Task: estimate the LDA result for orthorhombic SnPd₅ (Cmmm, #65).
Answer: cell volume (Z = 2) 178.5 Å³

Task: estimate the SevenNet-l3i5 (machine-learned potential) result for tetragonal yttrium tantalate (I4̄m2, #119).
Answer: cell volume (12 atoms) 181.0 Å³

Task: estimate the r2SCAN result for delta-niobium nitride.
Answer: cell volume 88.11 Å³, number of atoms in the cell 8 and volume per atom 11.01 Å³

Q: What does r2SCAN give for ZrHf5C6 (C2/m)?
A: The cell volume is 301.1 Å³, the number of atoms in the cell is 24 and the volume per atom is 12.54 Å³.

Q: What does r2SCAN+rVV10 give for orthorhombic NpLiSbS₄ (Imma, #74)?
A: The cell volume is 695.5 Å³ and the number of formula units Z is 4.

Task: estimate the r2SCAN+rVV10 result for CsAl6O2N5 (I-42m).
Answer: cell volume 723.5 Å³, number of atoms in the cell 56 and volume per atom 12.92 Å³

Task: estimate the rVV10 result for rhombohedral LaCl₂I (R3̄m, #166).
Answer: cell volume (hexagonal axes, Z = 6) 743.5 Å³

Task: estimate the PET-OMat-S (machine-learned potential) result for orthorhombic Ni₂Nb₂GeSi (Pmc2₁, #26).
Answer: cell volume 168.4 Å³ and number of formula units Z 2

Task: estimate the PBEsol result for cubic Rb₄GeS₄ (P4̄3m, #215).
Answer: cell volume 282.7 Å³, number of atoms in the cell 9 and volume per atom 31.41 Å³

Task: estimate the r2SCAN result for tetragonal PdCo₂FeN (P4/mmm, #123).
Answer: cell volume 55.17 Å³, number of formula units Z 1 and volume per atom 11.03 Å³

Task: estimate the rVV10 result for trigonal MoTiNbS₆ (P3m1, #156).
Answer: cell volume (9 atoms) 173.5 Å³ and volume per atom 19.27 Å³

Task: estimate the r2SCAN result for 2H-silver.
Answer: cell volume (2 atoms) 34.68 Å³

Task: estimate the HSE06 result for tetragonal ZnPt₂Hf (P4/mmm, #123).
Answer: cell volume (4 atoms) 64.62 Å³

Q: What does r2SCAN give for tetragonal Sn₃Pd₄Sr₂Si (P4̄m2, #115)?
A: The cell volume (10 atoms) is 221.9 Å³.

Q: What does MEAM (force field) give for tetragonal CoV₈ (I4/mmm, #139)?
A: The cell volume (18 atoms) is 240.0 Å³.

Q: What does r2SCAN give for Cu5O2(AsO4)2 (P-1)?
A: The cell volume (17 atoms) is 195.8 Å³.

Task: estimate the r2SCAN result for cubic SnPtS (P2₁3, #198).
Answer: cell volume (12 atoms) 234.7 Å³ and volume per atom 19.56 Å³

Task: estimate the r2SCAN result for PdRhTeO6 (P-31c).
Answer: cell volume 203.8 Å³, number of formula units Z 2 and volume per atom 11.32 Å³

Q: What does r2SCAN give for cubic Na₂Ba₂O₆ (I2₁3, #199)?
A: The cell volume (Z = 4) is 646.0 Å³.

Q: What does r2SCAN give for tetragonal Cr₂CuTeSe₂Cl (P4₁, #76)?
A: The cell volume (Z = 4) is 602.6 Å³.

Task: estimate the r2SCAN+D4 result for KPb2Cl5 (P21/c) (remark: it relaxed far from the starting structure).
Answer: cell volume (Z = 4) 874.6 Å³

Q: What does PET-OMAD-S (machine-learned potential) give for tetragonal AlCu (P4₂/mmc, #131)?
A: The cell volume (8 atoms) is 105.8 Å³ and the volume per atom is 13.23 Å³.

Q: What does PBEsol give for high-temperature barium germanate?
A: The cell volume is 334.2 Å³, the number of atoms in the cell is 20 and the volume per atom is 16.71 Å³.

Q: What does r2SCAN+D3(BJ) give for Ti2ZrMoC4 (R3m)?
A: The cell volume (hexagonal axes, Z = 3) is 257.7 Å³.